[HISS] CaHf2Ir2 (I4/mmm): lowest zone-center optical phonon frequency (negative if imaginary) = 113.5 cm^-1
[r²SCAN] 4H-CSi (P63mc), Cl_C–N_i (remark: Cl_C–N_i(+2) is lower with its parts further apart; N_i can rearrange into a lower defect): pair binding energy (Cl_C (q = +2) + N_i (q = 0) → (Cl_C–N_i) (q = +2), energy cost of separating the pair) = 2.18 eV
[r²SCAN+SOC] kiddcreekite (Cu6S8SnW), hole carriers (remark: The undoped crystal's own electrons and holes change the coefficient by 10 μV/K or more up to 10¹⁸ per cm³ at 600 K and up to 10¹⁹ at 900 K, and the second set's often at heavier doping and lower temperature too. Those values hang on the gap, and on giving electrons and holes the same relaxation time. r2SCAN usually makes a gap too narrow. HSE06 gives these bands a gap of 1.60 eV): absolute Seebeck coefficient S(T = 900 K) at doping level N = 1e+18 cm⁻³ = 66 uV/K, absolute Seebeck coefficient S(T = 900 K) at doping level N = 1e+19 cm⁻³ = 535 uV/K, absolute Seebeck coefficient S(T = 900 K) at doping level N = 1e+20 cm⁻³ = 376 uV/K, absolute Seebeck coefficient S(T = 900 K) at doping level N = 1e+21 cm⁻³ = 186 uV/K
[r²SCAN shifted to the HSE06 gap] PtSnTe (Pca21): refractive index for 589 nm light polarised parallel to the a-axis = 5.38, refractive index n along [010] at λ = 589 nm = 5.72, n (E ∥ c, λ = 589 nm) = 5.32
[r²SCAN] CuGeScSe3 (Cmcm): computed dE_g/d ln V = 2.52 eV, computed rate of change of the minimum vertical gap with the natural logarithm of volume = -1.63 eV
[r²SCAN+rVV10] orthorhombic KNbO3 (010) on monoclinic In6S7 (100): ideal work of separation = 0.700 J/m^2, shortest distance across the interface = 2.14 angstrom, interface dipole = -0.0634 eV
[r²SCAN] Zr2Pt2Zn15 (R-3m): λ at the reflectance dip = 450 nm, dip reflectance = 43 %
[r²SCAN+rVV10 shifted to the HSE06 gap] AsBr4K (C2/c): threshold energy for direct absorption of 1 per micrometer = 3.56 eV, computed absorption onset energy minus bandgap = 0.01 eV, threshold energy for direct absorption of 10 per micrometer = 3.73 eV, optical absorption coefficient for vertical transitions at a wavelength of 589 nm = 0.00 per μm, maximum theoretical PV efficiency for a 0.5-micrometer-thick absorber (direct absorption only) = 1.0 %
[r²SCAN] Ba2CaCrO6 (Fm-3m): E above hull = 98 meV atom⁻¹, E_coh = 5.32 eV/atom, crystal density = 5.56 g/cc
[r²SCAN with HSE06 band edges] α-AlF3 (R-3c), Al vacancy, in the growth that favours it most: defect formation energy E^f for a mid-gap Fermi level = 2.47 eV
[r²SCAN+rVV10] Cl6CsRuTl (P312): density of states effective mass for electrons = 4.5 m₀, effective density of states for electrons at room temperature = 2.4e+20 cm⁻³, energy distance from the lowest conduction band to the next = 1.55 eV, effective hole mass = 10 m₀, mh* (DOS) = 19 m₀, effective density of states at the valence band edge at room temperature = 2.1e+21 cm⁻³
[r²SCAN+rVV10] LaS3Sb (P21/c): average volume of lanthanum atoms by Bader partitioning = 20.8 Å^3, average volume of antimony atoms by Bader partitioning = 24.5 Å^3, average volume of sulfur atoms by Bader partitioning = 27.7 Å^3
[r²SCAN] Ba3Cu4O8Sr (Cm), +3% (010) biaxial strain (remark: doubtful): strain-induced change in total energy = 14.20 meV atom⁻¹
[r²SCAN+rVV10] Fe (110)/Pd-ended PdCoO2 (0001) (delafossite type) interface: ideal work of separation = 5.56 J/m^2, work of adhesion (limited to the metal's work of cohesion) = 5.56 J/m^2, interfacial separation = 2.10 angstrom
[optPBE-vdW] As5CTa6 (Amm2): formation enthalpy = 0.06 eV/atom
[r²SCAN] LiUO2(PO4) (P-1): ⟨q_Bader⟩(Li) = 0.92 e, ⟨q_Bader⟩(U) = 3.14 e, ⟨q_Bader⟩(P) = 3.89 e, ⟨q_Bader⟩(O) = -1.32 e
[r²SCAN] As12Be8P4Sn7Zr(032) slab (P1) (remark: may be polar): surface energy γ = 0.90 J/m^2
[r²SCAN+rVV10] Ge9Pb (Cm): volume per atom = 24.1 A^3/atom
[r²SCAN] hexagonal close-packed Tm: total mag. moment w/o 4f contribution = 0.59 μB per formula unit, magnetization μ₀M without 4f moments = 0.23 T, percent spin polarization at the Fermi level excluding 4f moments = -4
[r²SCAN+rVV10] luzonite-type In0.25Ga0.75As: specific isochoric heat capacity cv at T = 298 K = 0.299 J/(g K)
[r²SCAN+rVV10] C11H16NO5P (P21): B/G = 2.21, longitudinal sound velocity = 4.28 km/s, speed of sound (transverse waves) = 2.27 km/s, average sound velocity = 2.54 km/s, Debye characteristic temperature = 361 K, minimum phonon thermal conductivity = 1.1 W/mK
[r²SCAN] Ba5As3 (P63/mcm) (remark: the magnetic order is undecided): magnetic moment = 0.12 μ_B/atom
[r²SCAN] Au8Mg3 (C2/m): resistivity–mean free path product along the worst axis = 15.1 ×10⁻¹⁶ Ω m²
[r²SCAN+rVV10] ZrSeS on MoSTe (remark: unreliable, as it has next to no gap): interlayer adhesion energy = 16.19 meV/Å^2, interlayer spacing = 3.583 angstrom, interface dipole = 0.48 eV
[r²SCAN] CCu2SiW3 (Fd-3m): volume per atom = 12.2 A^3/atom
[r²SCAN] FeNiPtTa (Pmmm): average imaginary part of the interband relative permittivity (800–2500 nm) = 43
[r²SCAN+U shifted to the HSE06 gap] low-temperature clinopyroxene LiO6Si2V: threshold energy for direct absorption of 1 per micrometer = 3.53 eV, computed absorption onset energy minus bandgap = 0.13 eV, threshold energy for direct absorption of 10 per micrometer = 5.60 eV, optical absorption coefficient for vertical transitions at a wavelength of 589 nm = 0.00 per μm, maximum theoretical PV efficiency for a 0.5-micrometer-thick absorber (direct absorption only) = 0.5 %
[r²SCAN shifted to the HSE06 gap] AlBa2F7 (C2/c): static refractive index n(0) = 1.48, electronic part of the relative permittivity (εel) = 2.18, refractive index at a wavelength of 589 nm = 1.48, long-wavelength birefringence = 0.009, birefringence at 589 nm = 0.009, Abbe number = 98
[r²SCAN] BaAuSn3 (I4mm): elastic shear modulus = 23.0 GPa, elastic modulus = 60.6 GPa, Poisson ratio (ν) = 0.32, crystal density = 8.02 g/cc, inverse volume compressibility = 56.0 GPa, A^U = 0.15
[r²SCAN] Mg3Y3AgZn2 (P-62m), (10-10) surface, 12.9 Å film: computed energy gap = 0.00 eV
[r²SCAN] As2V3 (C2/m): magnetic moment = 0.00 μ_B/atom
[r²SCAN+U] CoCuO7P2 (P1): magnitude of CQ(Co) = 88.1 MHz, highest-frequency Co NQR line = 17.4 MHz